Simulation summary

When Na4ZnCr3O8 [R-3m, rhombohedral] is calculated with r2SCAN+U, the volume of the conventional unit cell (hexagonal axes, 48 atoms) is 491.5 Å³.
We ran DFT-r2SCAN on Ag5AuO4 [C2/m, monoclinic] and found that its volume of the conventional unit cell (Z = 2) is 331.0 Å³ and its volume per atom is 16.55 Å³.
When IrNiSi4 [R-3m, rhombohedral] is calculated with PET-OMAD-S (machine-learned potential), the volume of the conventional unit cell (hexagonal axes, Z = 3) is 255.2 Å³ and the volume per atom is 14.18 Å³.
We ran SevenNet-l3i5 (machine-learned potential) on BaSrYTaO6 [F-43m, cubic] and found that its volume of the conventional unit cell is 610.9 Å³ and its number of formula units Z is 4.
We ran HSE12s on Fe4O5 [Cmcm, orthorhombic] (remark: not the ground state) and found that its volume of the conventional unit cell is 356.3 Å³ and its number of atoms in the cell is 36.
We ran MACE-MPA-0 (machine-learned potential) on Pb2TaSnO6 [P4/mmm, tetragonal] and found that its volume of the conventional unit cell (Z = 1) is 141.7 Å³ and its volume per atom is 14.17 Å³.
We ran DFT-r2SCAN on MgTi3N4 [R-3m, rhombohedral] and found that its volume of the conventional unit cell (hexagonal axes) is 230.6 Å³, its number of atoms in the cell is 24 and its volume per atom is 9.610 Å³.
When HfTiS4 [C2/m] is calculated with BEEF-vdW, the volume of the conventional unit cell is 271.6 Å³ and the number of atoms in the cell is 12.
When Li4MoO5 [C2/c, monoclinic] is calculated with r2SCAN+U, the volume of the conventional unit cell (Z = 4) is 404.4 Å³.
When RbCoF6 [R-3m, rhombohedral] is calculated with DFT-r2SCAN, the volume of the conventional unit cell (hexagonal axes, 24 atoms) is 361.3 Å³.
We ran DFT-PBEsol on Cu3SeS [R3, rhombohedral] and found that its volume of the conventional unit cell (hexagonal axes, 15 atoms) is 229.5 Å³.
When paraelectric LiNbO3 is calculated with r2SCANh, the volume of the conventional unit cell (hexagonal axes) is 315.9 Å³ and the number of atoms in the cell is 30.
We ran SevenNet-0 (machine-learned potential) on SnS2 [I4/m, tetragonal] and found that its volume of the conventional unit cell (24 atoms) is 677.3 Å³.
We ran r2SCAN+D3(BJ) on Mg2Si [Fm-3m, cubic] and found that its volume of the conventional unit cell is 248.6 Å³ and its number of atoms in the cell is 12.
We ran DFT-r2SCAN on ordered Cd0.5Hg0.5O [P6_3/mmc, hexagonal] and found that its volume of the conventional unit cell (8 atoms) is 131.4 Å³.
When BaSnO2 [P2_1/c, monoclinic] is calculated with DFT-r2SCAN, the volume of the conventional unit cell is 316.8 Å³, the number of formula units Z is 4 and the volume per atom is 19.80 Å³.
When Pt4Ni4Ge3Si5 [Pm, monoclinic] is calculated with MACE-MPA-0 (machine-learned potential), the volume of the conventional unit cell (16 atoms) is 229.5 Å³.
We ran DFT-r2SCAN on Hf4AuSiC2 [P-6m2] and found that its volume of the conventional unit cell (8 atoms) is 127.4 Å³.
We ran DFT-r2SCAN on MgMnS2 [C2/c, monoclinic] and found that its volume of the conventional unit cell (32 atoms) is 560.0 Å³ and its volume per atom is 17.50 Å³.
We ran PET-OMat-S (machine-learned potential) on ordered Zr0.5Hf0.5N [P4/mmm, tetragonal] and found that its volume of the conventional unit cell is 47.55 Å³, its number of atoms in the cell is 4 and its volume per atom is 11.89 Å³.
We ran r2SCAN+rVV10 on BS [P63/mmc] and found that its volume of the conventional unit cell is 43.33 Å³, its number of atoms in the cell is 4 and its volume per atom is 10.83 Å³.
We ran PET-OMAD-S (machine-learned potential) on Ti2TaNbC4 [Cm] and found that its volume of the conventional unit cell is 167.1 Å³, its number of formula units Z is 2 and its volume per atom is 10.44 Å³.
We ran DFT-PBE on Ni3PdGeSi3 [Pm] and found that its volume of the conventional unit cell (Z = 1) is 107.4 Å³.
We ran DFT-PBEsol on rutile WO2 and found that its volume of the conventional unit cell is 66.01 Å³ and its number of formula units Z is 2.
We ran DFT-r2SCAN on Bi12SiO20 [I23] and found that its volume of the conventional unit cell is 1046 Å³ and its number of atoms in the cell is 66.
We ran r2SCAN+rVV10 on NaLaSe4 [P4/nbm, tetragonal] and found that its volume of the conventional unit cell is 307.3 Å³ and its number of formula units Z is 2.
We ran DFT-PBEsol on Bi5Sb3O14 [P-1, triclinic] and found that its volume of the conventional unit cell is 332.9 Å³, its number of atoms in the cell is 22 and its volume per atom is 15.13 Å³.
When PtNi3CuAl3 [P4mm, tetragonal] is calculated with DFT-PBE, the volume of the conventional unit cell is 100.3 Å³ and the number of atoms in the cell is 8.
When In6P2As3Sb [Cm, monoclinic] is calculated with PET-MAD-S 1.6 (machine-learned potential), the volume of the conventional unit cell is 683.1 Å³ and the number of atoms in the cell is 24.
We ran DFT (LDA) on Ta3Ir4Zn [P2/m, monoclinic] and found that its volume of the conventional unit cell (16 atoms) is 239.4 Å³.
When CuAl6 [C2/m] is calculated with PET-OMAD-S (machine-learned potential), the volume of the conventional unit cell is 214.6 Å³ and the number of atoms in the cell is 14.
We ran r2SCAN+rVV10 on RbTlSe [P2_1/m, monoclinic] and found that its volume of the conventional unit cell is 219.6 Å³ and its number of atoms in the cell is 6.